First-principles data

Formula	Space group	Method	Remark	Ag₄AlGa–Pt₄AlGa mixing energy (Pmc21 endmembers as reference) [meV per atom]
AgPt₃AlGa	Pmc2₁	WC	doubtful: it includes the strain energy of another functional's geometry	-42.19